Computed values

We ran DFT (PBEsol) on hexagonal Zr3HfN4 in P-6m2 and found that its lowest zone-center optical phonon frequency (negative if imaginary) is 107.2 1/cm, its 300 K lattice-scattering resistivity in the basal plane is 27.56 uOhm cm, its phonon-limited electrical resistivity ρc at room temperature is 7.355 uOhm cm, its electron-phonon coupling parameter is 0.353 and its electron MFP at room temperature is 9.439 nm.